According to PBEsol+DMFT, Co2 Ga2 Sr1 (space group P4/nmm, No. 129) has an electronic heat capacity coefficient γ of 9.370 mJ/(mol K²).

At the r2SCAN level, Ag1 Al1 Ga2 (space group R3m, No. 160) shows an energy above hull of 92 meV/atom, a cohesive energy of 2.96 eV/atom, a states at Fermi level of 0.35 per eV per atom, an unenhanced Sommerfeld coefficient of 3.32 mJ/(mol K²) and a density of 6.73 g/cm³.

According to r2SCAN+rVV10, Pu2SbTe (space group P4/mmm) has an energy above hull of 0.0 meV/atom, a cohesive energy of 4.42 eV/atom, a states at Fermi level of 1.46 per eV per atom, an unenhanced Sommerfeld coefficient of 13.76 mJ/(mol K²), a density of 9.76 g/cm³ and a formation energy with spin-orbit coupling of -1.190 eV/atom.

At the PBEsol+DMFT level, Co2 Pt1 (space group P-3m1, No. 164) (+2% (0001) biaxial strain) shows an electronic heat capacity coefficient γ of 56.58 mJ/(mol K²).